Calculated properties

alpha-cadmium chromate, T = 300 K
functional: r2SCAN meta-GGA
lattice thermal conductivity within one 100 nm grain (a): 3.8 W/(m K)
lattice thermal conductivity within one 100 nm grain (b): 1.8 W/(m K)
lattice thermal conductivity within one 100 nm grain (c): 2.4 W/(m K)

PrEr₃S₆ (P2₁/m), T = 600 K
functional: r2SCAN meta-GGA
lattice thermal conductivity within one 100 nm grain (a): 1.1 W/(m K)
lattice thermal conductivity within one 100 nm grain (b): 1.9 W/(m K)
lattice thermal conductivity within one 100 nm grain (c): 1.4 W/(m K)

CuMg(SO₄)₂ (P2₁/c), T = 600 K
functional: r2SCAN meta-GGA
lattice thermal conductivity within one 100 nm grain (a): 1.9 W/(m K)
lattice thermal conductivity within one 100 nm grain (b): 2.1 W/(m K)
lattice thermal conductivity within one 100 nm grain (c): 2.2 W/(m K)

MnAlF₅ (C2/c), T = 300 K
functional: r2SCAN+U
lattice thermal conductivity within one 100 nm grain (a): 3.0 W/(m K)
lattice thermal conductivity within one 100 nm grain (b): 1.6 W/(m K)
lattice thermal conductivity within one 100 nm grain (c): 3.5 W/(m K)

bismuth selenide (Bi₂Se₃) (P2₁/m), T = 300 K
functional: r2SCAN+rVV10
lattice thermal conductivity within one 100 nm grain (a): 0.54 W/(m K)
lattice thermal conductivity within one 100 nm grain (b): 1.7 W/(m K)
lattice thermal conductivity within one 100 nm grain (c): 0.84 W/(m K)

Ba₂CaB₂S₆ (C2/m), T = 300 K
functional: r2SCAN meta-GGA
lattice thermal conductivity within one 100 nm grain (a): 1.1 W/(m K)
lattice thermal conductivity within one 100 nm grain (b): 1.1 W/(m K)
lattice thermal conductivity within one 100 nm grain (c): 0.83 W/(m K)

InGa₂N₃ (Cmc2₁), T = 600 K
functional: r2SCAN meta-GGA
lattice thermal conductivity within one 100 nm grain (a): 11 W/(m K)
lattice thermal conductivity within one 100 nm grain (b): 12 W/(m K)
lattice thermal conductivity within one 100 nm grain (c): 15 W/(m K)

MgCrV(PO₄)₂F₂ (P-1), T = 600 K
functional: r2SCAN+U
lattice thermal conductivity within one 100 nm grain (a): 3.4 W/(m K)
lattice thermal conductivity within one 100 nm grain (b): 4.6 W/(m K)
lattice thermal conductivity within one 100 nm grain (c): 3.0 W/(m K)

K2PdF6 (P-3m1), at 300 K
functional: r2SCAN meta-GGA
lattice thermal conductivity within one 100 nm grain (a): 1.0 W/(m K)
lattice thermal conductivity within one 100 nm grain (b): 1.0 W/(m K)
lattice thermal conductivity within one 100 nm grain (c): 0.93 W/(m K)